[r²SCAN, from the optical spectrum] triclinic ordered MgHf0.5Zr1.5N3 [P-1, no. 2]: Drude plasma energy ħω_p = 4.84 eV
[r2SCAN] ScTaFe2 [P4/mmm]: partial DOS of Sc 3d states at E_F per eV and Sc atom = 0.11, partial DOS of Ta 5d states at E_F per eV and Ta atom = 0.19, partial DOS of Fe 3d states at E_F per eV and Fe atom = 0.36
[r2SCAN] rhombohedral Co4 Hf3 Mg1 [R-3m, no. 166]: interband imaginary permittivity ε″ at 0.5 eV = 45, interband imaginary permittivity ε″ at 0.75 eV = 14, interband imaginary permittivity ε″ at 1 eV = 13, interband imaginary permittivity ε″ at 1.25 eV = 13, interband imaginary permittivity ε″ at 1.5 eV = 12, interband imaginary permittivity ε″ at 2 eV = 18
[HSE06] cubic carbon (C) [Fd-3m, no. 227], Mg(C)–H(i): binding energy for Mg(C)⁰ + H(i)⁺ ⇌ (Mg(C)-H(i))⁺ (energy cost of separating the pair) = 3.26 eV, binding energy for Mg(C)⁰ + H(i)⁰ ⇌ (Mg(C)-H(i))⁰ (energy cost of separating the pair) = 3.61 eV, binding energy for Mg(C)⁻ + H(i)⁰ ⇌ (Mg(C)-H(i))⁻ (energy cost of separating the pair) = 3.70 eV
[r2SCAN] orthorhombic Ga4 Ni1 Pt1 Y2 [Amm2, no. 38]: distance between nearest gallium atoms = 2.50 angstrom, shortest Ni–Ga bond length = 2.50 angstrom, shortest Pt–Ga bond length = 2.61 angstrom, shortest Y–Ni bond length = 2.87 angstrom, shortest Y–Pt bond length = 2.89 angstrom
[r2SCAN] tetragonal ordered ZrCuSiAs0.5P0.5 [P4mm, no. 99]: interband imaginary permittivity ε″ at 3 eV = 15, interband imaginary permittivity ε″ at 5 eV = 13
[r²SCAN+rVV10] TaWS4 [Pm]: N(E_F) including spin-orbit coupling = 0.34 per eV per atom, cohesive energy including spin-orbit coupling = 5.73 eV atom⁻¹
[HSE06+D3] tetragonal ordered Cd0.75Zn0.25Te [I-42m, no. 121]: volume = 31.9 Å^3/atom
[r²SCAN+rVV10] monoclinic Br5 Nd2 [P2_1/m, no. 11]: effective electron mass in the b direction = 0.80 m₀, effective mass m_n* for electrons 8° away from [10−1] = 2.6 m₀, effective mass m_n* for electrons 21° away from [101] = 15 m₀
[r2SCAN] trigonal F14 Hg3 Na6 [P3, no. 143]: total spin moment (SOC included) = 1.96 μB per formula unit
[r2SCAN] tetragonal niobium(IV) oxide (NbO2) [I4_1/a, no. 88], at 600 K: percentage ratio of third-order to harmonic forces under classical thermal sampling = 22, percentage share of four-phonon interactions in the scattering of heat-conducting phonons = 7, coherences' conductivity κ_C as a percentage of total lattice thermal conductivity = 21
[r2SCAN] tetragonal ordered Ba2.5Sr0.5Zn2 [P4/mmm, no. 123]: ρλ product along the least favorable axis = 72.3 ×10⁻¹⁶ Ω m²
[r2SCAN] rhombohedral Ag6 Ba2 Sn1 Zn1 [R-3m, no. 166]: average Bader volume of Ba = 31.1 Å^3, average Bader volume of Ag = 25.1 Å^3, average Bader volume of Zn = 16.1 Å^3, average Bader volume of Sn = 31.0 Å^3
[r2SCAN] monoclinic Ca3 Cu2 Sn3 [C2/m, no. 12]: shortest Cu–Sn bond length = 2.62 angstrom, shortest Ca–Cu bond length = 2.81 angstrom, shortest Ca–Sn bond length = 3.26 angstrom
[r2SCAN] rhombohedral Pd1 Rh3 Te6 [R3, no. 146]: N(E_F) including spin-orbit coupling = 0.53 per eV per atom
[r2SCAN] monoclinic Bi3 F9 O6 Y4 [Pc, no. 7], no spin: ρ = 6.79 g/cm³, cohesive energy = 5.49 eV atom⁻¹